Computed values

[PET-OMat-S (machine-learned potential)] monoclinic TiSrBaTe₄ (P2₁/m, #11): atomic volume = 37.8 Å^3/atom
[DFT-HSE06] monoclinic thallium metaphosphate (P2₁/c, #14): calculated bandgap energy = 5.05 eV
[r2SCAN+rVV10] tetragonal FeCs₄Se₄ (P4₂/nmc, #137): effective mass of holes in the a–b plane = 1.7 m0, m_h* (∥ c) = 6.0 m0
[r2SCAN+U] Sr3Mn2IrO9 (P-3m1): imaginary part of the interband dielectric function at 0.5 eV = 7.4, imaginary part of the interband dielectric function at 0.75 eV = 6.0, imaginary part of the interband dielectric function at 1 eV = 4.7, imaginary part of the interband dielectric function at 1.25 eV = 4.7, imaginary part of the interband dielectric function at 1.5 eV = 7.4, imaginary part of the interband dielectric function at 2 eV = 8.4
[DFT-r2SCAN] RuNi5Cu2 (P-6m2): lattice constant a = 2.526 angstrom, c-axis lattice parameter = 16.50 angstrom, mass density = 9.500 g/cm^3, mean NN distance = 2.477 angstrom, min. Ni–1NN distance = 2.442 angstrom, first-shell Ni bond distance (max.) = 2.527 angstrom
[r2SCAN+rVV10] triclinic PdAs₂F₁₂ (P1̄, #2): elastic constant C45 = -5.8 GPa, elastic constant C46 = 1.3 GPa, elastic constant C56 = 3.5 GPa
[DFT (LDA)] B2PSb (R3m): atomic volume = 14.4 Å^3/atom
[DFT-r2SCAN] hexagonal In₅C₃N (P6₃mc, #186), biaxially strained by -0.75% in the (101̄0) plane: c-axis lattice parameter = 25.15 angstrom, mass density = 6.932 g/cm^3, mean NN distance = 2.191 angstrom, min. In–1NN distance = 2.130 angstrom, first-shell In bond distance (max.) = 2.501 angstrom, ε_zz (z normal to the (101̄0) plane) = 0.622 %
[r2SCAN+U+rVV10] orthorhombic MoCoTeO₆ (P2₁2₁2, #18): net spin moment = 0.00 Bohr magnetons per atom
[DFT-r2SCAN] 211 MAX phase vanadium aluminum carbide: R(450 nm) = 48 %, R(550 nm) = 44 %, R(633 nm) = 41 %, R(650 nm) = 41 %
[HSE06 with spin–orbit coupling] tetragonal BaGe₂P₂ (P4₂mc, #105), negative charge carriers (e⁻): Seebeck coefficient at room temperature and a carrier concentration of 1e+18 cm⁻³ = -480 uV/K, Seebeck coefficient at room temperature and a carrier concentration of 1e+19 cm⁻³ = -287 uV/K, Seebeck coefficient at room temperature and a carrier concentration of 1e+20 cm⁻³ = -128 uV/K, Seebeck coefficient at room temperature and a carrier concentration of 1e+21 cm⁻³ = -25 uV/K
[DFT-r2SCAN] rhombohedral Ge₂Si₇C (R3m, #160): lattice constant a = 3.745 angstrom, c-axis lattice parameter = 46.02 angstrom, mass density = 3.153 g/cm^3, mean NN distance = 2.230 angstrom
[DFT-r2SCAN] Co3Pt (Pmmn): calculated band gap including spin-orbit coupling = 0.00 eV
[DFT-r2SCAN] cubic Fe₁₁Si₅ (Pm3̄m, #221): unscreened plasma frequency = 3.70 eV, Fermi velocity v_F (rms) = 3.25 ×10⁵ m/s, product of resistivity and mean free path = 12.6 ×10⁻¹⁶ Ω m², spin polarization of the current = 9 %
[r2SCAN with spin–orbit coupling] trigonal bismuth tellurochloride (P3m1, #156): spin splitting ΔE_VB = 140 meV, CB spin splitting = 72 meV, conduction-band spin-splitting coefficient α = 1.6 eV Å
[DFT-PBEsol] rhombohedral ordered Zn₀.₂₅Hg₀.₇₅Te (R3m, #160), with the lattice vectors of CdHg₃Te₄: calculated bandgap energy = 0.00 eV
[r2SCAN+rVV10] orthorhombic BeCs₂SiS₄ (Fddd, #70): atomic volume = 27.9 Å^3/atom
[HSE06+D3] hexagonal molybdenum diselenide (P6₃/mmc, #194): atomic volume = 18.8 Å^3/atom
[DFT-r2SCAN] tetragonal BiTiZr (I4/mmm, #139): mass density = 8.76 g/cm^3
[DFT-r2SCAN] triclinic SrSi₇P₁₀ (P1, #1): dν/dP of the highest-wavenumber mode = 5.3 cm-1/GPa, Grüneisen parameter of the highest-frequency mode = 0.59, lowest mode Grüneisen constant from 50 cm-1 upwards = -0.04, bulk modulus B = 58 GPa
[r2SCAN with spin–orbit coupling] AlVMoO7 (Pnma), electrons: Seebeck coefficient at 900 K and a carrier concentration of 1e+18 cm⁻³ = -763 uV/K, Seebeck coefficient at 900 K and a carrier concentration of 1e+19 cm⁻³ = -565 uV/K, Seebeck coefficient at 900 K and a carrier concentration of 1e+20 cm⁻³ = -365 uV/K, Seebeck coefficient at 900 K and a carrier concentration of 1e+21 cm⁻³ = -158 uV/K
[DFT-r2SCAN] orthorhombic UH₂Te (Pmmn, #59): calculated bandgap energy = 0.27 eV
[r2SCAN+rVV10] C12H15NO5 (P21): elastic constant C44 = 3.4 GPa, elastic constant C55 = 12.0 GPa, elastic constant C66 = 0.9 GPa, elastic constant C15 = 1.4 GPa, elastic constant C25 = -2.4 GPa, elastic constant C35 = 1.2 GPa
[r2SCAN with spin–orbit coupling] GaHPo (Cm): r2SCAN gap with SOC = 0.55 eV
[DFT-r2SCAN] Mg3RhSn2 (Immm): G = 20.2 GPa, Young's modulus = 55.1 GPa, Poisson's coefficient ν = 0.36, mass density = 5.54 g/cm^3, bulk modulus under hydrostatic loading = 67.0 GPa, universal anisotropic index = 4.5
[HSE06 with spin–orbit coupling] vacancy-ordered double perovskite cesium tellurium iodide, hole-type charge carriers: Seebeck coefficient at 900 K and a carrier concentration of 1e+18 cm⁻³ = 744 uV/K, Seebeck coefficient at 900 K and a carrier concentration of 1e+19 cm⁻³ = 547 uV/K, Seebeck coefficient at 900 K and a carrier concentration of 1e+20 cm⁻³ = 349 uV/K, Seebeck coefficient at 900 K and a carrier concentration of 1e+21 cm⁻³ = 148 uV/K
[DFT-r2SCAN] tetragonal AlNiV₂ (P4/mmm, #123): worst-axis ρ_0λ = 12.6 ×10⁻¹⁶ Ω m²
[r2SCAN+U] rhombohedral PuLi₆O₆ (R3̄m, #166): energy above the convex hull = 0.0 meV/atom, mass density = 4.32 g/cm^3
[DFT-r2SCAN] tetragonal AuPt₄Ni (P4/mmm, #123): Ni-projected spin moment magnitude from a calculation with spin-orbit coupling = 1.04 μB, total spin moment M_spin with spin–orbit coupling (SOC) = 1.79 μB per formula unit
[r2SCAN+U] orthorhombic MoGd₃O₇ (P2₁2₁2₁, #19), 300 K: a-axis lattice thermal conductivity of a single 100 nm grain = 1.2 W/(m K), lattice thermal conductivity along the b axis within a single 100 nm grain = 1.7 W/(m K), c-axis lattice thermal conductivity of a single 100 nm grain = 1.4 W/(m K)
[Stillinger-Weber (force field)] tetragonal ordered Cd₀.₂₅Hg₀.₇₅Te (I4̄2m, #121), [001]–[110] shear strain: +6.75%: lowest optical phonon frequency at Γ (imaginary shown as negative) = 55.76 cm-1
[DFT-r2SCAN] tetragonal Au₃PtCa₂Ge₄ (P4̄m2, #115): average net Bader charge per Ca atom = 1.47 e, average net Bader charge per Pt atom = -0.93 e, average net Bader charge per Au atom = -0.92 e, average net Bader charge per Ge atom = 0.19 e